r2SCAN predicts that hexagonal CaAu₄Zn₆ (P6̄m2, no. 187) has an interband ε2 (3 eV) of 4.6 and an interband ε2 (5 eV) of 5.2.